First-principles data

Boltzmann equation in the hybrid HSE06, with Sr's mass set to 226 gives Sr2Cu3O5 (Cmmm) (temperature: 300, mass of: Sr, mass: 226.0) an average phonon linewidth-to-frequency ratio at room temperature from the HSE06 Boltzmann transport equation with the mass of one element altered of 2.78 %, a proportion of lattice thermal conductivity due to interband phonon tunnelling at room temperature (Boltzmann transport, HSE06, modified mass for one element) of 7.69 %, a 4ph share of the total scattering rate of heat-carrying phonons at room temperature (HSE06 phonon BTE, mass substitution on one element) of 6.6 % and a median mean free path for heat conduction at room temperature from the phonon Boltzmann equation with HSE06 and a modified mass for one element of 15.6 nm.